With DFT-r2SCAN, we obtain for nitratine (NaNO3) (space group R-3c, no. 167) a unit cell volume (hexagonal axes, 30 atoms) of 365.4 Å³ and a volume per atom of 12.18 Å³.
With r²SCANh, we obtain for rhombohedral Ca3Bi2Te6 (space group R-3m, no. 166) a unit cell volume (hexagonal axes, Z = 3) of 1134 Å³ and a volume per atom of 34.35 Å³.